DFT results

- InPtTe [F-43m, no. 216], wavelength: 633, thickness: 10: PBEsol difference in %R between polarizations (λ = 633 nm) 0 points
- Y2CaTe3 [Immm, no. 71], wavelength: 633, thickness: 200: PBEsol difference in %R between polarizations (λ = 633 nm) 2 points